Computed values

La$_2$CaP$_2$ (No. 127) by r2SCAN+rVV10 -> E$_f$ -1.44 eV atom⁻¹